Calculated properties

Ba2DySbO6 in Fm-3m by DFT-r2SCAN → upper limit of the phonon spectrum 764 cm⁻¹, arithmetic mean of the phonon frequencies 291 cm⁻¹, Debye temperature from the first moment of the phonon density of states 559 K, width of the widest forbidden frequency range between phonon bands 116 cm⁻¹
Ti2CN in P4/nmm by DFT-r2SCAN → ρ 5.16 g/cm3, decomposition energy (negative if stable) 14 meV atom⁻¹, cohesive energy of the solid 6.94 eV atom⁻¹, Fermi-level density of states 0.31 per eV per atom